Computed values

Compound	Symmetry	experimental value	Theory	Ratio of the Gutzwiller effective mass to the band mass	Sommerfeld coefficient γ per formula unit in the Gutzwiller approximation [mJ/(mol K²)]	Single-axis root-mean-square local moment of the most magnetic atom in the Gutzwiller approximation [μB]
technetium	P-3m1, trigonal	Tc (P63/mmc): Sommerfeld coefficient = 4.84 mJ/(mol K²)	PBEsol+Gutzwiller	1.07	2.7	1.70